## HfTaZnGa in I-4m2
DFT (PBEsol) results
bulk modulus: 148 GPa

## monoclinic tantalum niobium selenide (TaNb3Se2) in C2/m, monoclinic
r2SCAN meta-GGA results
formation energy: -0.6 eV per atom

## triclinic PdSe6I2 in P-1, triclinic, nanosheet, 1 monolayer
PET-OMat-S+D3(BJ) (machine-learned potential) results
remark: doubtful: it relaxed to a cell whose proportions differ from the given one's by over 8%
cleavage energy: 0.4 J/m²

## monoclinic LaAgGeTe3 in P21/m, monoclinic
DD-RSH-CAM results
calculated widest gap near the Fermi level: 1.407 eV
calculated gap between filled and empty levels: 1.407 eV

## orthorhombic Nb-Co-Ni compound Nb2Co3Ni3 in Pmmm, orthorhombic
r2SCAN meta-GGA results
states at the Fermi level per eV per atom of its element (Nb 4d): 0.17
states at the Fermi level per eV per atom of its element (Co 3d): 0.80
states at the Fermi level per eV per atom of its element (Ni 3d): 0.47

## Mg5Ga3 in Cmmm
r2SCAN meta-GGA results
nearest neighbours (Mg–Ga): 2.80 Å

## triclinic lithium silver plutonium chloride (Li2AgPuCl8) in P-1, triclinic
r²SCAN+U results
field gradient Vzz (Li): 0.072 ×10²¹ V/m²
field gradient's asymmetry (Li): 0.11
quadrupole coupling size (Li): 0.070 MHz
highest NQR line (Li): 0.035 MHz
field gradient Vzz (Ag): -4.97 ×10²¹ V/m²
field gradient's asymmetry (Ag): 0.25

## Ba2NdIrO6 in Fm-3m
r2SCAN meta-GGA results
colour CIELAB (L*): 49
colour CIELAB (a*): 0.00
colour CIELAB (b*): -13
colour CIELAB (C*): 13